Computed values

According to PBE+U, CoZnIrO$_4$ in P4$_1$22, #91 has a unit cell volume of 320.9 Å³ and a number of atoms in the cell of 28.
According to MS1, CeRuAsO in P4/nmm, #129 has a cell volume V (8 atoms) of 134.3 Å³.
At the r2SCAN level, CsH$_2$N in P2$_1$/m, #11 shows a conventional cell volume of 142.5 Å³, a number of formula units Z of 2 and a volume per atom of 17.81 Å³.
At the r2SCAN level, La$_2$AlCr$_2$N$_5$ in P$\bar{1}$, #2 shows a cell volume V of 1037 Å³ and a number of formula units Z of 8.
At the PBE level, ZrWO$_5$ in I4mm, #107 shows a conventional cell volume (14 atoms) of 277.6 Å³.
At the LDA level, TiAl$_4$ in C2/m, #12 shows a unit cell volume of 153.1 Å³ and a number of formula units Z of 2.
According to r2SCAN, K$_2$CrZr$_2$S$_6$ in C2/m, #12 has a cell volume V (Z = 2) of 520.1 Å³ and a volume per atom of 23.64 Å³.
At the MACE-MPA-0 (machine-learned potential) level, Ba3Ti2S6 in I4/mmm shows a volume of the unit cell (Z = 2) of 572.8 Å³ and a volume per atom of 26.04 Å³.
At the LDA level, TiS in P-6m2 shows a volume of the unit cell (2 atoms) of 27.96 Å³.
According to PBEsol, Cd$_3$S$_2$Se in Immm, #71 has a unit cell volume (12 atoms) of 247.5 Å³ and a volume per atom of 20.62 Å³.
At the LDA level, WC-type tantalum carbide shows a volume of the unit cell of 22.36 Å³ and a number of formula units Z of 1.
According to r2SCAN, CaLaCuSi$_3$ in Fmmm, #69 has a volume of the conventional unit cell of 999.8 Å³ and a number of formula units Z of 8.
According to r2SCAN+SOC, TiAu$_2$Al in P6$_3$/mmc, #194 has a unit cell volume of 137.0 Å³ and a number of formula units Z of 2.
At the LAK level, RbSb in P2$_1$2$_1$2$_1$, #19 shows a unit-cell volume of 718.6 Å³ and a number of atoms in the cell of 16.
At the r2SCAN level, TaPtGe in Pnma shows a volume of the unit cell (12 atoms) of 191.7 Å³.
At the MACE-MPA-0 (machine-learned potential) level, B$_4$Al$_3$Sb$_4$As$_3$ in R3m, #160 shows a conventional cell volume (hexagonal axes, Z = 3) of 865.4 Å³.
According to r2SCAN+rVV10, Bi$_3$InSn$_2$Se$_8$ in C2/m, #12 has a cell volume V (28 atoms) of 793.2 Å³.
According to r2SCAN, BaAgSb in P6$_3$/mmc, #194 has a unit cell volume of 190.8 Å³ and a number of formula units Z of 2.
According to rSCAN, ScP in Pm-3m has a volume of the conventional unit cell of 34.97 Å³, a number of atoms in the cell of 2 and a volume per atom of 17.49 Å³.
According to PBEsol, BaSrCdF6 in Imm2 has a unit-cell volume of 287.2 Å³ and a number of atoms in the cell of 18.
At the r2SCAN level, manganese carbodiimide in R$\bar{3}$m, #166 shows a volume of the conventional unit cell (hexagonal axes, 12 atoms) of 136.7 Å³.
At the optPBE-vdW level, WPt3Cu2 in P4/mmm shows a cell volume V of 87.90 Å³ and a number of formula units Z of 1.
According to PBEsol, Ca$_4$Au$_3$Sb in I4/mmm, #139 has a unit cell volume of 382.6 Å³ and a number of formula units Z of 2.
According to PBEsol, ThPt$_2$ in I4/mmm, #139 has a unit-cell volume of 245.8 Å³, a number of formula units Z of 4 and a volume per atom of 20.49 Å³.